Q: What does GGA-PBEsol give for orthorhombic BeCl3Rb (Cmc2_1, No. 36)?
A: The volume of the unit cell is 525.9 Å³ and the number of formula units Z is 4.

Q: What does GGA-PBE give for trigonal Cu2SSe (P3m1, No. 156)?
A: The volume of the unit cell is 227.5 Å³ and the number of formula units Z is 3.